Ca5Cu2N6 (space group #139) was studied in r²SCAN, where its cell volume equals 391.3 Å³ and its number of atoms in the cell equals 26.

Within PET-MAD-S 1.6 (machine-learned potential), Hf3Al3C5 (space group P63/mmc) is found to have a cell volume (22 atoms) of 261.5 Å³.

3C-GeC was studied in LDA, where its cell volume equals 93.75 Å³, its number of atoms in the cell equals 8 and its volume per atom equals 11.72 Å³.

La3Mg3Pd2In (space group #189) was studied in r²SCAN, where its cell volume equals 227.0 Å³ and its number of atoms in the cell equals 9.